Calculated properties

| Compound | Space group | Method | Density-of-states mass of the electrons in HSE06 [mₑ] |
|---|---|---|---|
| tetragonal Ga<sub>2</sub>GeP<sub>4</sub>Zn | I-42m, No. 121 | HSE06 with spin-orbit coupling where it matters, at 300 K | 1.43 |
| ZnSnN2 | Pmc21 | HSE06 with spin-orbit coupling where it matters, at 300 K | 0.12 |
| InSiPSe | R3m | HSE06 with spin-orbit coupling where it matters, at 300 K | 2.19 |